DFT results

Al<sub>3</sub>Ni<sub>2</sub>Th in #191 by r2SCAN meta-GGA => ρ 7.28 g/cm^3, formation energy with respect to competing phases -39 meV atom⁻¹, cohesive energy E<sub>c</sub> 5.00 eV/atom, density of states at the Fermi energy 0.41 per eV per atom
potassium tetraselenoantimonate in #217 by DFT (PBE) => ρ 3.40 g/cm^3, formation energy with respect to competing phases -6 meV atom⁻¹, cohesive energy E<sub>c</sub> 2.84 eV/atom
LiAg3SeS in P-6m2 by r2SCAN meta-GGA => ρ 5.87 g/cm^3, formation energy with respect to competing phases 69 meV atom⁻¹, cohesive energy E<sub>c</sub> 3.02 eV/atom
orthorhombic nickel germanide by r2SCAN+rVV10 => ρ 8.30 g/cm^3, formation energy with respect to competing phases -41 meV atom⁻¹, cohesive energy E<sub>c</sub> 4.77 eV/atom, density of states at the Fermi energy 0.28 per eV per atom
ordered Cs<sub>0.5</sub>Na<sub>0.5</sub>Cu<sub>3</sub>S<sub>2</sub> in #12 by r2SCAN meta-GGA => ρ 5.02 g/cm^3, cohesive energy E<sub>c</sub> 3.61 eV/atom
Pd<sub>2</sub>YZn<sub>3</sub> in #191 by r2SCAN meta-GGA => ρ 8.14 g/cm^3, formation energy with respect to competing phases -50 meV atom⁻¹, cohesive energy E<sub>c</sub> 3.45 eV/atom, density of states at the Fermi energy 0.51 per eV per atom
KLiNiF6 in F-43m by r2SCAN+U => ρ 3.18 g/cm^3
KNa2Ag2Cl5 in I4/mmm by DFT (PBEsol) => ρ 3.52 g/cm^3
CdZn in Fd-3m by DFT (PBEsol) => ρ 8.179 g/cm^3, mean distance to the closest neighbouring atom 2.862 Å, a-axis length 6.610 Å, Cd-site bond length averaged over the 8 nearest neighbours 2.862 Å
CaSi<sub>2</sub>Zn in #63 by r2SCAN meta-GGA => ρ 3.56 g/cm^3, formation energy with respect to competing phases 48 meV atom⁻¹, cohesive energy E<sub>c</sub> 3.58 eV/atom, density of states at the Fermi energy 0.23 per eV per atom
Bi<sub>2</sub>CsPd<sub>3</sub> in #191 by r2SCAN+rVV10 => ρ 9.27 g/cm^3, formation energy with respect to competing phases 150 meV atom⁻¹, cohesive energy E<sub>c</sub> 3.42 eV/atom, density of states at the Fermi energy 0.42 per eV per atom
O<sub>7</sub>Te<sub>3</sub> in #5 by r2SCAN meta-GGA => ρ 5.28 g/cm^3, formation energy with respect to competing phases 73 meV atom⁻¹, cohesive energy E<sub>c</sub> 3.62 eV/atom
SiV<sub>2</sub> in #62 by r2SCAN meta-GGA => ρ 5.47 g/cm^3, cohesive energy E<sub>c</sub> 5.21 eV/atom, density of states at the Fermi energy 0.44 per eV per atom; vs expt.: SiV2 (phase not stated): density = 5.48 g/cm³ (288 to 298 K)
As<sub>4</sub>Fe<sub>3</sub>Ni in #6 by r2SCAN meta-GGA => ρ 7.77 g/cm^3, formation energy with respect to competing phases 31 meV atom⁻¹, cohesive energy E<sub>c</sub> 3.90 eV/atom, density of states at the Fermi energy 0.23 per eV per atom
Li<sub>2</sub>MnNiO<sub>4</sub> in #13 by r2SCAN+U => ρ 4.73 g/cm^3
Li3Ge in P63/mmc by DFT (PBE) => ρ 2.27 g/cm^3, formation energy with respect to competing phases 85 meV atom⁻¹, cohesive energy E<sub>c</sub> 2.41 eV/atom, density of states at the Fermi energy 0.50 per eV per atom
Ag<sub>2</sub>Al<sub>2</sub>Ga in #139 by r2SCAN+rVV10 => ρ 6.84 g/cm^3, formation energy with respect to competing phases 65 meV atom⁻¹, cohesive energy E<sub>c</sub> 3.34 eV/atom, density of states at the Fermi energy 0.33 per eV per atom
ReTc<sub>3</sub> in #194 by r2SCAN meta-GGA => ρ 13.91 g/cm^3, formation energy with respect to competing phases 4 meV atom⁻¹, cohesive energy E<sub>c</sub> 6.58 eV/atom, density of states at the Fermi energy 0.90 per eV per atom
tungsten dioxide in #136 by r2SCAN+U => ρ 10.23 g/cm^3, formation energy with respect to competing phases -15 meV atom⁻¹, density of states at the Fermi energy 0.05 per eV per atom; vs expt.: WO2 (δ, P21/c): density = 10.82 g/cm³ (theoretical (X-ray) density)
ordered Hf<sub>0.5</sub>Zr<sub>0.5</sub>O<sub>2</sub> in #115 by DFT (PBEsol) => ρ 8.38 g/cm^3
CsMnP in #129 by r2SCAN meta-GGA => ρ 4.39 g/cm^3, formation energy with respect to competing phases -102 meV atom⁻¹, cohesive energy E<sub>c</sub> 3.10 eV/atom
AgI<sub>4</sub>Na<sub>2</sub> in #12 by r2SCAN meta-GGA => ρ 4.31 g/cm^3, formation energy with respect to competing phases 48 meV atom⁻¹, cohesive energy E<sub>c</sub> 2.32 eV/atom
Cl<sub>5</sub>MnSr in #47 by r2SCAN+U => ρ 2.33 g/cm^3, formation energy with respect to competing phases 127 meV atom⁻¹
Al<sub>8</sub>Ni<sub>4</sub>Y in #139 by DFT (PBE) => ρ 4.75 g/cm^3, formation energy with respect to competing phases 3 meV atom⁻¹, cohesive energy E<sub>c</sub> 4.49 eV/atom, density of states at the Fermi energy 0.36 per eV per atom
LaGaF6 in R-3, no spin by r2SCAN+U => ρ 5.70 g/cm^3
Co<sub>2</sub>Li<sub>3</sub>O<sub>6</sub>V in #5 by r2SCAN+U => ρ 4.43 g/cm^3, formation energy with respect to competing phases 108 meV atom⁻¹
B<sub>2</sub>KRh<sub>2</sub> in #139 by r2SCAN meta-GGA => ρ 4.94 g/cm^3, formation energy with respect to competing phases 30 meV atom⁻¹, cohesive energy E<sub>c</sub> 5.14 eV/atom, density of states at the Fermi energy 0.23 per eV per atom
Rh<sub>3</sub>Tl<sub>2</sub>Y in #164 by r2SCAN meta-GGA => ρ 12.33 g/cm^3, formation energy with respect to competing phases 21 meV atom⁻¹, cohesive energy E<sub>c</sub> 4.48 eV/atom, density of states at the Fermi energy 0.64 per eV per atom
As<sub>7</sub>Cs<sub>2</sub>Na in #1 by r2SCAN+rVV10 => ρ 4.19 g/cm^3, cohesive energy E<sub>c</sub> 2.83 eV/atom
HK<sub>3</sub> in #164 by r2SCAN+rVV10 => ρ 1.09 g/cm^3, formation energy with respect to competing phases 78 meV atom⁻¹, cohesive energy E<sub>c</sub> 1.35 eV/atom, density of states at the Fermi energy 0.41 per eV per atom
Al<sub>2</sub>CuPd in #225 by r2SCAN meta-GGA => ρ 6.84 g/cm^3, formation energy with respect to competing phases 23 meV atom⁻¹, cohesive energy E<sub>c</sub> 4.36 eV/atom, density of states at the Fermi energy 0.20 per eV per atom
CdCo<sub>2</sub>Ge in #225 by r2SCAN meta-GGA => ρ 9.418 g/cm^3, mean distance to the closest neighbouring atom 2.589 Å, a-axis length 5.978 Å, Cd-site bond length averaged over the 8 nearest neighbours 2.589 Å